| compound | symmetry | functional | result |
|---|---|---|---|
| Zr₂NbGe₂ | Cmmm, No. 65 | r2SCAN | volume of the unit cell 374.0 Å³; number of atoms in the cell 20; volume per atom 18.70 Å³ |
| YNi₃Al₂ | P6/mmm, No. 191 | PBE | volume of the unit cell 271.8 Å³; number of formula units Z 3; volume per atom 15.10 Å³ |
| tantalum(IV) fluoride | I4/mmm, No. 139 | rVV10 | volume of the unit cell (Z = 2) 132.5 Å³; volume per atom 13.25 Å³ |
| ordered Sc₀.₇₅Ga₀.₂₅N | Pm-3m, No. 221 | PBE | volume of the unit cell 89.32 Å³; number of atoms in the cell 8 |
| Sn₃Ge | P-4m2, No. 115 | GFN1-xTB (tight binding) | volume of the unit cell 124.2 Å³; number of formula units Z 1; volume per atom 31.05 Å³ |
| HgCr₂Se₃S | Imm2, No. 44 | r2SCAN | volume of the unit cell 611.2 Å³; number of formula units Z 4 |
| CsAgZrS3 | P21/m | r2SCAN | volume of the unit cell (12 atoms) 316.4 Å³ |
| ZnZrO3 | P63mc | r2SCAN | volume of the unit cell 118.7 Å³; number of atoms in the cell 10 |
| Cd₂HgMgTe₄ | Cm, No. 8 | r2SCAN | volume of the unit cell (16 atoms) 558.9 Å³ |
| MgScSi₂ | P4/mmm, No. 123 | AM05 | volume of the unit cell (4 atoms) 66.95 Å³ |
| KHI2 | I4/mcm | MACE-MPA-0 (machine-learned potential) | volume of the unit cell (16 atoms) 571.5 Å³ |
| EuCu₂O₄ | I4₁/a, No. 88 | r2SCAN | volume of the unit cell (Z = 4) 316.7 Å³ |
| ordered CdS₀.₄Se₀.₆ | Imm2, No. 44 | Stillinger-Weber (force field) | volume of the unit cell 530.3 Å³; number of atoms in the cell 20 |
| tetragonal inverse spinel magnesium orthostannate | - | r2SCAN | volume of the unit cell (Z = 4) 322.8 Å³; volume per atom 11.53 Å³ |
| rutile tin(IV) oxide | - | vdW-DF-cx | volume of the unit cell 76.18 Å³; number of atoms in the cell 6; volume per atom 12.70 Å³ |
| Re₂Al | I4/mmm, No. 139 | r2SCAN | volume of the unit cell (Z = 2) 85.20 Å³; volume per atom 14.20 Å³ |
| Pt₁₀SnPb | Pmmm, No. 47 | BEEF-vdW | volume of the unit cell 204.0 Å³; number of formula units Z 1 |
| AlSn₂Se₅F | C2/m, No. 12 | r2SCAN+rVV10 | volume of the unit cell (Z = 4) 888.8 Å³ |
| Rb₄CaF₆ | R-3c, No. 167 | r2SCAN | volume of the unit cell (hexagonal axes) 1338 Å³; number of atoms in the cell 66; volume per atom 20.27 Å³ |
| CuBiTe₂ | R3m, No. 160 | PBE | volume of the unit cell (hexagonal axes) 403.1 Å³; number of formula units Z 3 |
| Sn₂TaNbS₄ | P-6m2, No. 187 | r2SCAN | volume of the unit cell 168.4 Å³; number of atoms in the cell 8 |
| CdZnInOF₅ | Cmmm, No. 65 | r2SCAN+rVV10 | volume of the unit cell (Z = 4) 476.6 Å³ |
| CaPdAl2Si | Fmm2 | PET-MAD-S 1.6 (machine-learned potential) | volume of the unit cell (20 atoms) 371.2 Å³ |
| Hf₅Pd | P4/mmm, No. 123 | PBEsol | volume of the unit cell (Z = 1) 121.3 Å³ |
| Au₂IBr | Cmme, No. 67 | r2SCAN+rVV10 | volume of the unit cell 473.1 Å³; number of formula units Z 4 |
| ordered SnS₀.₅Se₁.₅ | Pc, No. 7 | r2SCAN+D3(BJ) | volume of the unit cell 306.0 Å³; number of atoms in the cell 12 |
| BaScPt₂Zn | I-4m2, No. 119 | HSE06 | volume of the unit cell (Z = 2) 225.2 Å³; volume per atom 22.52 Å³ |
| AlWRuC | P-6m2, No. 187 | r2SCAN | volume of the unit cell (8 atoms) 97.72 Å³; volume per atom 12.21 Å³ |
| Cs₂Rb₆K₆Si₄Te₃F₂₄ | R-3m, No. 166 | r2SCAN | volume of the unit cell (hexagonal axes, 135 atoms) 3070 Å³; volume per atom 22.74 Å³ |
| Be₂TeSe | Pna2₁, No. 33 | HSE06 | volume of the unit cell 313.4 Å³; number of formula units Z 4 |
| 6H-cadmium diiodide | P-3m1, No. 164 | PBE+D3(BJ) | volume of the unit cell 319.4 Å³; number of formula units Z 3 |
| titanium(IV) oxide | P3₂21, No. 154 | PBE | volume of the unit cell 180.8 Å³; number of atoms in the cell 9 |